crystal; space group; theory; remark; result
Pd₄PtBi₂; C2/m, no. 12; DFT (r2SCAN); -; energy of formation -0.2 eV/atom
SrGaGeH; P3m1, no. 156; r²SCAN with spin–orbit coupling; The undoped crystal's own electrons and holes change the coefficient by 10 μV/K or more up to 10¹⁸ per cm³ at 900 K, and the second set's often at heavier doping and lower temperature too. Those values hang on the gap, and on giving electrons and holes the same relaxation time. r2SCAN usually makes a gap too narrow. HSE06 gives these bands a gap of 0.97 eV; "undoped Seebeck coefficient with scattering by density of states (600 K) 165 μV/K; undoped Seebeck coefficient with scattering by density of states (900 K) 32 μV/K"
Sr₁₆MoSi₇O₃₂; P1, no. 1; r²SCAN0; the magnetic order is undecided; "largest atomic moment 0.87 μB; magnetisation 0.03 T"
V₁₂Ga₃Si; Pmmm, no. 47; DFT (r2SCAN); -; net moment 0.0 μB/atom